Computed values

monoclinic Ag2YBiTe4 (P2/m)
functional: PET-OMat-S (machine-learned potential)
enthalpy of formation: -0.5 eV atom⁻¹

Mg2Hg2ZnS5 (Cm), neutral Hg-on-S antisite (next to 1 Hg and 3 Mg), 30-atom cell, from the pure elements
functional: SCAN+rVV10
remark: doubtful: the cell isn't fully relaxed
defect formation enthalpy ΔHf: 3.8 eV

cubic Ba4PoTe3 (Pm-3m), biaxial ε∥ = +2.4%, (001) plane
functional: B3LYP
calculated band gap: 2.7 eV

orthorhombic MnCo2In8 (Cmmm)
functional: r2SCAN
spin-spiral energy gain over the lowest collinear state: 0.0 meV per magnetic atom
magnitude of the spin-spiral wave vector q: 0 ° per nm
deviation from collinearity of the nearest mutually rotated spins in the spin spiral: 0.00 °

triclinic C22H30N4O12Zn3 (P-1)
functional: HSE06
calculated direct gap Eg^dir: 3.24 eV
calculated energy gap including spin-orbit interaction: 3.20 eV

tetragonal Pd2NiZn (P4/mmm), neutral Zn antisite on the Pd site (Zn_Pd), supercell size: 32 atoms, reference: pure elements
functional: PBEsol
defect formation enthalpy ΔHf: 0.2 eV

Ni3Rh2 (R-3m)
functional: r2SCAN
unscreened plasma frequency: 6.73 eV
vF,rms: 4.70 ×10⁵ m/s
ρ0λ product: 5.94 ×10⁻¹⁶ Ω m²
minimum plasma frequency: 5.50 eV
maximum plasma energy ħω_p: 7.26 eV
ρ0λ along the best axis: 5.10 ×10⁻¹⁶ Ω m²

triclinic SnC2N2Se2 (P-1)
functional: r2SCAN+rVV10
calculated band gap: 2.4 eV

Ba2SrBi2 (P4/mbm)
functional: r2SCAN+rVV10
electric field gradient (EFG) Vzz at barium nuclei: -10.2 ×10²¹ V/m²
quadrupole asymmetry parameter for barium: 0.16
Ba quadrupolar coupling constant CQ (absolute value): 58.4 MHz
position of the highest-frequency peak in the barium NQR spectrum: 29.4 MHz
electric field gradient (EFG) Vzz at strontium nuclei: 13.9 ×10²¹ V/m²
quadrupole asymmetry parameter for strontium: 0.00

orthorhombic AgScSnS4 (Imma)
functional: HSE06
high-frequency dielectric constant: 6.94
index of refraction: 2.63
birefringence δ: 0.025
sub-bandgap reflectance: 0.202
electronic part of the polarisability (αel): 24.7 Å³ per formula unit

trigonal Y3AsTe2 (P-3m1), Y-site La (La_Y) (next to 3 As and 3 Te), 1 out of 12
functional: TM
remark: doubtful: it includes the strain energy of another functional's geometry
substitution energy: -0.2 eV

(101)-oriented orthorhombic TiWB surface (Cmcm)
functional: r2SCAN
surface energy per unit area: 3.1 J/m²

Fe3O2(O2)3 (R-3m)
functional: r2SCAN+U
net magnetic moment μ: 0.0 μB/atom

monoclinic Sc6As2S (C2/m)
functional: r2SCAN
g(EF): 0.61 per eV per atom

tetragonal Ti5SbP2 (I4/mcm)
functional: r2SCAN
K0: 145 GPa

rhombohedral RbSmO2 (R-3m), free carriers (electrons)
functional: r2SCAN with spin–orbit coupling
Seebeck coefficient at room temperature and a carrier concentration of 1e+18 cm⁻³: -531 μV K⁻¹
Seebeck coefficient at room temperature and a carrier concentration of 1e+19 cm⁻³: -335 μV K⁻¹
Seebeck coefficient at room temperature and a carrier concentration of 1e+20 cm⁻³: -152 μV K⁻¹
Seebeck coefficient at room temperature and a carrier concentration of 1e+21 cm⁻³: -41 μV K⁻¹

(10-12)-oriented trigonal CaTi2N3 surface (P-3m1)
functional: r2SCAN
Ead of H using r²SCAN: -0.20 eV
adsorption energy of CH3 calculated with the r²SCAN functional: 0.79 eV
r2SCAN adsorption energy of H relative to that of CH3: -0.99 eV

(110)-oriented tetragonal CrTaC2 surface (P4/mmm), 6.5 Å slab
functional: HSE06
density of states within about 0.2 eV of the Fermi energy: 0.232 states/eV per atom
electron spin polarization in an energy window around EF: 54.34 %
maximum site-projected spin moment: 2.631 μB

WOI3 (P42/mnm)
functional: r2SCAN+U+rVV10
Néel temperature TN: 47 K
mean-field transition temperature TMF: 102 K
Curie–Weiss temperature: 88 K
magnon bandwidth: 98 meV
spin-wave velocity vsw (maximum): 6.4 km/s
min. magnon speed: 3.6 km/s

Fr2NaGaCl6 (Fm-3m)
functional: r2SCAN+rVV10
position of the highest-frequency peak in the chlorine NQR spectrum: 13.8 MHz

tetragonal Mg4Pd3In (P4/mmm)
functional: SOGGA11
remark: doubtful: it includes the strain energy of another functional's geometry
enthalpy of formation: -0.5 eV atom⁻¹

orthorhombic PtSSe (Pmn21)
functional: r2SCAN+rVV10
frequency of the lowest Γ-point optical mode (negative values denote imaginary frequencies): 25.29 cm⁻¹

amorphous Ge46Te54
functional: r2SCAN+rVV10
remark: a learned potential made the glass
mass density ρm: 5.59 g/cm³

monoclinic Ca2ScUO6 (P21/c)
functional: r2SCAN+U
distance to the convex hull: 0.0 meV atom⁻¹
crystallographic density Dx: 5.72 g/cm³